Computed values

Q: What does r²SCAN shifted to the HSE06 gap give for LiCaOCl [P63mc]?
A: The refractive index at 589 nm (across c) is 1.74 and the refractive index at 589 nm (along c) is 1.69.

Q: What does r²SCAN shifted to the HSE06 gap give for Os2BaRb2O7 [I4/mmm]?
A: The refractive index at 589 nm (across c) is 3.26 and the refractive index at 589 nm (along c) is 2.63.

Q: What does r²SCAN shifted to the HSE06 gap give for RuAs4 [P21/c]?
A: The refractive index at 589 nm (perpendicular to the ab plane) is 4.69, the refractive index at 589 nm (along b) is 4.93 and the refractive index at 589 nm (along a) is 5.12.

Q: What does r²SCAN shifted to the HSE06 gap give for VLi2HO2 [P-3m1]?
A: The refractive index at 589 nm (across c) is 2.67 and the refractive index at 589 nm (along c) is 1.88.

Q: What does r²SCAN+rVV10 shifted to the HSE06 gap give for Sn3In2F8 [C2/c]?
A: The refractive index at 589 nm (along b) is 1.86, the refractive index at 589 nm (at 26° from a) is 1.92 and the refractive index at 589 nm (at 12° from c) is 2.05.

Q: What does r²SCAN+rVV10 shifted to the HSE06 gap give for Au2SCl2 [P-1]?
A: The refractive index at 589 nm (at 46° from a) is 1.31, the refractive index at 589 nm (at 29° from b) is 2.16 and the refractive index at 589 nm (at 38° from c) is 2.51.

Task: estimate the r²SCAN+rVV10 shifted to the HSE06 gap result for AuSr2P [R-3m].
Answer: refractive index at 589 nm (across c) 3.50 and refractive index at 589 nm (along c) 3.69

Task: estimate the r²SCAN+rVV10 shifted to the HSE06 gap result for In2SmKI6 [R3].
Answer: refractive index at 589 nm (across c) 2.30 and refractive index at 589 nm (along c) 2.22

Q: What does r²SCAN shifted to the HSE06 gap give for Li2Ca2US6 [C2/m]?
A: The refractive index at 589 nm (perpendicular to the ab plane) is 2.45, the refractive index at 589 nm (along a) is 2.47 and the refractive index at 589 nm (along b) is 2.56.

Q: What does r²SCAN+rVV10 shifted to the HSE06 gap give for Cd3AsBrCl2 [Pm]?
A: The refractive index at 589 nm (at 33° from a) is 2.26, the refractive index at 589 nm (at 17° from c) is 2.40 and the refractive index at 589 nm (along b) is 2.49.

Q: What does r²SCAN+U shifted to the HSE06 gap give for FeMgCa2Si4O12 [C2]?
A: The refractive index at 589 nm (at 36° from c) is 1.71, the refractive index at 589 nm (along b) is 1.72 and the refractive index at 589 nm (at 52° from a) is 1.74.

Q: What does r²SCAN shifted to the HSE06 gap give for ErCrO5H [P21/c]?
A: The refractive index at 589 nm (at 6° from a) is 2.17, the refractive index at 589 nm (along b) is 2.19 and the refractive index at 589 nm (nearly perpendicular to the ab plane) is 2.21.

Q: What does r²SCAN shifted to the HSE06 gap give for CuLi2SiS4 [Pmn21]?
A: The refractive index at 589 nm (along a) is 1.28, the refractive index at 589 nm (along b) is 1.78 and the refractive index at 589 nm (along c) is 1.65.

Q: What does r²SCAN shifted to the HSE06 gap give for Rb2LiLaB2O6 [P21/c]?
A: The refractive index at 589 nm (at 18° from c) is 1.66, the refractive index at 589 nm (along b) is 1.67 and the refractive index at 589 nm (at 17° from a) is 1.68.

Task: estimate the r²SCAN+rVV10 shifted to the HSE06 gap result for LaTeI [Pmmn].
Answer: refractive index at 589 nm (along a) 2.63, refractive index at 589 nm (along b) 2.85 and refractive index at 589 nm (along c) 2.50

Task: estimate the r²SCAN shifted to the HSE06 gap result for Zn2NaCs3F8 [P-3m1].
Answer: refractive index at 589 nm (across c) 1.47 and refractive index at 589 nm (along c) 1.48